DFT results

Within HSEsol, BaSr4O5 in I4/m, No. 87 is found to have a volume of the unit cell of 348.2 Å³ and a number of atoms in the cell of 20.

Within r2SCAN+rVV10, Sc(SO4)Cl in Pnma, No. 62 is found to have a volume of the unit cell of 435.7 Å³ and a number of formula units Z of 4.